Simulation summary

Q: What does DFT-r2SCAN give for monoclinic barium copper silicide Ba₈CuSi₁₆ (space group Pm)?
A: The Ba 5p electron count per atom (filled states) is 6.0, the barium 5p band centre (filled states only, Fermi level at zero) is -14.36 eV, the Cu 3d electron count per atom (filled states) is 9.8, the copper 3d band centre (filled states only, Fermi level at zero) is -4.20 eV, the Si 3p electron count per atom (filled states) is 3.1 and the silicon 3p band centre (filled states only, Fermi level at zero) is -3.29 eV.

Task: estimate the DFT-r2SCAN result for La6N3S4Br (space group Pnma).
Answer: energy spacing of the two uppermost valence bands 0.00 eV

Q: What does DFT-r2SCAN give for rhombohedral Ba-Cu-Ga compound BaCu₂Ga (space group R-3m)?
A: The reflection dip wavelength λ_dip is 400 nm and the reflectivity at the bottom of the spectral dip is 24 %.

Q: What does r²SCAN+rVV10 give for TbTmS2Cl2 (space group Pmm2) (remark: 4f levels left out)?
A: The energy above the convex hull is 20 meV/atom and the crystallographic density Dx is 4.92 g/cm³.

Q: What does r²SCAN+rVV10 give for rhombohedral Ca₇Mg₂Sb₂Te₆ (space group R-3m)?
A: The formation energy from the elements is -1.42 eV atom⁻¹.

Q: What does r²SCAN with HSE06 band edges give for the point defect Hᵢ in hexagonal calcium copper zinc phosphide Ca₂CuZn₂P₃ (space group P6₃/mmc) (in the growth limit that most favours this defect)?
A: The formation energy in the +1 charge state with the Fermi level at the valence band maximum is 1.68 eV, the formation energy in the 0 charge state with the Fermi level at the valence band maximum is 1.52 eV and the formation energy in the -1 charge state with the Fermi level at the valence band maximum is 1.53 eV.

Task: estimate the DFT-r2SCAN result for rhombohedral zirconium tin carbide Zr₆SnC (space group R-3).
Answer: electronic density of states N(EF) with SO coupling 0.90 per eV per atom

Task: estimate the WC result for tetragonal Rb₅AuO₂Se (space group P4/mmm) (remark: doubtful: it includes the strain energy of another functional's geometry).
Answer: formation energy from the elements -1.03 eV atom⁻¹

Q: What does r²SCAN+rVV10 give for CaZr3N4 (space group Pm-3m)?
A: The γ (most stable face and termination) is 1.38 J/m^2 and the work function Φ for the most stable facet and termination is 1.73 eV.

Q: What does DFT-PBEsol give for tetragonal Ti-Ag-Al compound TiAgAl₅ (space group P4/mmm)?
A: The min. optical phonon freq. at Γ (imag. as negative) is 111.0 cm⁻¹, the phonon-limited in-plane resistivity ρab at room temperature is 26.83 μΩ-cm, the phonon-induced electrical resistivity in the c direction at room temperature is 34.91 μΩ-cm, the λ is 0.400 and the electron mean free path at room temperature is 6.603 nm.

Task: estimate the DFT-r2SCAN result for orthorhombic Ba-Sr-In compound BaSrIn (space group Pnma).
Answer: electric field gradient (EFG) Vzz at barium nuclei -3.85 ×10²¹ V/m², Ba quadrupolar asymmetry parameter ηQ 0.20, Ba NQCC (absolute value) 22.0 MHz, highest Ba NQR frequency 11.0 MHz, electric field gradient (EFG) Vzz at strontium nuclei 1.88 ×10²¹ V/m² and Sr quadrupolar asymmetry parameter ηQ 0.23

Q: What does DFT-r2SCAN give for monoclinic Ti-Al compound Ti₃Al₇ (space group C2/m)?
A: The C11 is 233 GPa, the C12 is 65.1 GPa, the C13 is 46.3 GPa, the C22 is 214 GPa, the C23 is 74.5 GPa and the C33 is 234 GPa.

Q: What does DFT-r2SCAN give for orthorhombic gadolinium osmium oxide Gd₃OsO₇ (space group Amm2)?
A: The unsigned on-site spin magnetic moment (Gd, w/ SOC) is 6.82 μ_B, the unsigned on-site spin magnetic moment (Os, w/ SOC) is 1.25 μ_B and the net spin moment with SOC is 6.97 μB per formula unit.

Q: What does r²SCAN+U give for triclinic Mn₂Si₄O₁₁ (space group P-1)?
A: The average volume per atom is 11.5 Å³ per atom.

Task: estimate the DFT-PBEsol result for Sc2Pd2Pb (space group P4/mbm).
Answer: average DOS within approximately ±0.4 eV of the Fermi level 0.548 states/eV per atom

Task: estimate the OFR2 result for tetragonal Sr-In compound Sr₂In (space group I4/mmm).
Answer: average volume per atom 39.6 Å³ per atom

Q: What does MACE-MPA-0 (machine-learned potential) give for tetragonal Mo-Co-Pt compound MoCoPt₂ (space group P4/mmm)?
A: The min. optical phonon freq. at Γ (imag. as negative) is 77.46 cm⁻¹.

Q: What does r²SCAN+U give for rhombohedral lead nickel fluoride PbNiF₆ (space group R-3)?
A: The energy above the convex hull is 0.0 meV/atom, the crystallographic density Dx is 5.87 g/cm³ and the heat of formation with spin-orbit effects included is -2.151 eV atom⁻¹.

Q: What does DFT-r2SCAN give for orthorhombic Mg-Ir-Ga compound Mg₃IrGa (space group Pmmn)?
A: The N_5d(EF) of Ir in states/(eV·Ir atom) is 0.55, the N_4s(EF) of Ga in states/(eV·Ga atom) is 0.053 and the N_4p(EF) of Ga in states/(eV·Ga atom) is 0.72.

Q: What does optB86b-vdW give for orthorhombic iridium germanide IrGe (space group Pnma)?
A: The optical reflectance for 589 nm light is 45.01 %, the k at 589 nm is 2.318, the real part of the complex refractive index at 193 nm is 2.124 and the k at 193 nm is 2.727.

Task: estimate the DFT-HSE06 result for the Mg_Si–Si_C pair in 4H-SiC (remark: Mg_Si–Si_C(+4) may not be converged).
Answer: binding energy of the complex (Fermi energy at the valence band edge, isolated defects minus complex) 4.88 eV

Task: estimate the DFT-r2SCAN result for the (11-2) face of monoclinic AgSbAsO₆ (space group C2/c) (outermost layer O, subsurface O and O, from the bulk band edges).
Answer: surface ionization energy 7.53 eV

Task: estimate the DFT-r2SCAN result for tetragonal sodium iridium fluoride Na₂IrF₆ (space group P4₂/mnm).
Answer: ⟨μ_spin(Ir)⟩ including induced moments 1 μ_B

Task: estimate the r²SCAN+rVV10 result for EuAtBr (space group Pnma).
Answer: theoretical electronic band gap 1.14 eV

Q: What does r²SCAN+rVV10 with HSE06 band edges give for the point defect Li_Hg in cubic ordered Hg₀.₁₂₅Cd₀.₈₇₅Te (space group F-43m) (in the growth limit that most favours this defect)?
A: The formation energy in the +1 charge state with the Fermi level at the valence band maximum is 1.27 eV, the formation energy in the 0 charge state with the Fermi level at the valence band maximum is 0.82 eV and the formation energy in the -1 charge state with the Fermi level at the valence band maximum is 0.88 eV.

Task: estimate the r²SCAN+rVV10 result for orthorhombic barium aluminum arsenide Ba₃AlAs₃ (space group Cmce) (T = 300 K).
Answer: frequency below which phonons contribute 50% of κL 26 cm⁻¹ and frequency below which phonons contribute 90% of κL 75 cm⁻¹

Q: What does DFT-r2SCAN give for CaGa2Sb2O7 (space group R32)?
A: The formation energy from the elements is -1.99 eV atom⁻¹.

Q: What does DFT-r2SCAN give for monoclinic calcium tin ruthenium oxide Ca₂SnRuO₆ (space group P2₁/c)?
A: The largest spin magnetic moment in an atom-centered sphere is 1.14 μ_B, the average spin splitting within 1 eV below the valence band maximum is 0.016 eV, the average spin splitting within 1 eV above the conduction band minimum is 0.016 eV and the energy by which the best altermagnetic configuration is favored over the best non-altermagnetic one is 0.6 meV per magnetic atom.

Task: estimate the r²SCAN+rVV10 result for lanthanum phosphate (010) covered by copper(111).
Answer: interfacial distance 2.06 Å

Task: estimate the HSE06 with spin–orbit coupling result for p-type transport in rhombohedral BiSb₃Te₆ (space group R3m).
Answer: Seebeck coefficient S at T = 900 K and doping concentration 1e+20 cm⁻³ 176 μV K⁻¹

Task: estimate the DFT-r2SCAN result for hexagonal potassium titanium fluoride K₂TiF₆ (space group P6₃mc).
Answer: C11 48.7 GPa, C12 18.2 GPa, C13 17.9 GPa, C33 42.6 GPa and C44 14.0 GPa

Task: estimate the DFT-PBEsol result for monoclinic TiSSe (space group Cc).
Answer: theoretical electronic band gap 1.05 eV